orthorhombic Al3Ba2Si (Pmm2, No. 25); r2SCAN meta-GGA; (ρλ)_max (worst transport axis): 40.4 ×10⁻¹⁶ Ω m²